Calculated properties

We ran r2SCAN+rVV10 on Co3Al2Si3O12 (Ia-3d) (remark: in its own antiferromagnetic order) and found that its net magnetic moment μ is 0.00 Bohr magnetons per atom. When triclinic CrBiGeO5 (P-1) is calculated with r2SCAN+U, the K_0 is 116 GPa. We ran DFT-HSE06 on the complex formed by an oxygen-for-arsenic substitution and a silicon-for-arsenic substitution (O(As)–Si(As)) in cubic GaAs (remark: the host may rearrange around O_As–Si_As(-2)) and found that its M_tot (q = -2) is 0 Bohr magnetons. When tetragonal InTiHf2 (P4/mmm) is calculated with DFT-r2SCAN, the Hf 5d partial density of states at the Fermi level per eV per Hf atom is 0.79, the Ti 3d partial density of states at the Fermi level per eV per Ti atom is 0.82, the In 5s partial density of states at the Fermi level per eV per In atom is 0.008 and the In 5p partial density of states at the Fermi level per eV per In atom is 0.16. When Lu vacancy in Lu2Mo3O12 (Pbcn) is calculated with r2SCAN with HSE06 band edges, the unpaired-spin count for q = +2 is 1, the unpaired-spin count for q = 0 is 1, the unpaired-spin count for q = -1 is 0.00, the unpaired-spin count for q = -2 is 1 and the unpaired-spin count for q = -3 is 0.00. When tetragonal VRbCs2OF5 (I4mm) is calculated with r2SCAN+U shifted to the HSE06 gap, the photon energy at which the direct absorption coefficient reaches 1 μm⁻¹ is 6.54 eV, the calculated absorption onset relative to the band gap is 2.38 eV, the photon energy at which the direct absorption coefficient reaches 10 μm⁻¹ is 6.58 eV, the direct optical absorption coefficient α at λ = 589 nm is 0.00 per μm and the limiting efficiency of a 0.5-micrometre-thick solar cell based on the direct absorption spectrum is 0.0 %. We ran WC on an antimony-for-silicon substitution (Sb(Si)) (6-fold site) in benitoite-type BaSi4O9 (1/8 substitution) and found that its calculated HOMO-LUMO gap is 0.129 eV. We ran r2SCAN shifted to the HSE06 gap + spin-orbit coupling on monoclinic BiRb (P2_1/c) and found that its long-wavelength index of refraction is 3.45, its optical permittivity ε_opt is 11.9, its real refractive index (589 nm) is 2.51, its optical birefringence (λ → ∞) is 1.117, its birefringence (λ = 589 nm) is 0.919 and its photon energy at which the direct absorption coefficient reaches 1 μm⁻¹ is 0.69 eV. When triclinic C10H14N4NiO10 (P-1) (at 6 gigapascals) is calculated with HSEsol, the calculated electronic band gap is 3.59 eV. When Ag2BeSnS4 (I-42m) is calculated with DFT-r2SCAN (remark: signs depend on the cell's orientation), the electro-optic coefficient r41 is -1.37 pm/V and the electro-optic coefficient r63 is -0.22 pm/V. We ran r2SCAN+rVV10 on a-Hf0.51Al0.49O1.75 (remark: a learned potential made the glass; this method failed its lab check; its conductivities tend to be low) and found that its Allen-Feldman thermal conductivity at 300 K is 0.919 W m⁻¹ K⁻¹ and its α(300 K) is 0.355 mm²/s. We ran DFT-r2SCAN on orthorhombic V2O5 (Pbam) and found that its effective mass of electrons along the crystallographic c axis is 0.63 m₀, its electron effective mass along b is 1.3 m₀ and its electron effective mass along a is 4.4 m₀. We ran SevenNet-l3i5 (machine-learned potential) on Al2B3P4As (R3m) (-3% biaxial strain in the (0001) plane) and found that its cell volume per atom is 14.4 Å³/atom. When TlCuMnBr6 (P312) is calculated with DFT-HSE06, the calculated electronic band gap is 0.00 eV. We ran r2SCAN+U on RbBa2Ni2F11 (I4/mmm) and found that its ab-plane hole mass is 11 m₀. We ran DFT-HSE06 on CuAu-ordered InCuS2 (P-4m2) and found that its calculated lowest direct bandgap is 1.13 eV. Experiment gives InCuS2 (tetragonal, I-42d) a band gap of 1.5 eV (direct). When tetragonal Al11Y (I4_1/amd) is calculated with DFT-r2SCAN, the ΔH_f is -0.06 eV per atom. When LaAlBr6 (C2/c) is calculated with r2SCAN+U ΔSCF, scaled to measurement, the estimated position of the lowest-energy 4f–5d absorption of trivalent cerium is 3.49 eV. When He(i) diffusion in zinc-blende InP (q = 0) is calculated with DFT-r2SCAN, the barrier to long-range migration in 3D is 0.55 eV. We ran r2SCAN shifted to the HSE06 gap on monoclinic UTl2LiS4 (P2/m) and found that its calculated absorption onset relative to the band gap is 0.49 eV, its photon energy at which the direct absorption coefficient reaches 10 μm⁻¹ is 2.87 eV, its direct optical absorption coefficient α at λ = 589 nm is 0.67 per μm and its limiting efficiency of a 0.5-micrometre-thick solar cell based on the direct absorption spectrum is 17.4 %. We ran DFT-r2SCAN on a neutral vacant cadmium site (Va(Cd)) in orthorhombic CdPdEu (Pnma) (cadmium-rich environment) and found that its unrelaxed defect formation energy is 1.58 eV and its change in total magnetization is -0.1 Bohr magnetons. When TiAl3-type Pd3Ta ([100] axis strained by +3.6%, remaining dimensions unchanged) is calculated with DFT-r2SCAN, the calculated electronic band gap is 0.00 eV. When Cl on O's site in SrCa4O5 (C2/m) (site 2c at 0 0 0.5) is calculated with DFT-HSE06 (remark: further charges may be stable), the (+1/0) charge transition level above the VBM is 5.13 eV and the (+1/0) charge transition level below the CBM is 0.03 eV. When cubic AlAs(110) on defect chalcopyrite ZnAl2Te4(100) is calculated with r2SCAN+rVV10, the work of separation (WoS) is 0.28 J m⁻², the minimum interfacial distance is 2.59 Å and the interface dipole Δ is -0.32 eV.